[DFT-PBEsol] In₄As₃Sb [Amm2, no. 38]: cell volume V (16 atoms) = 477.2 Å³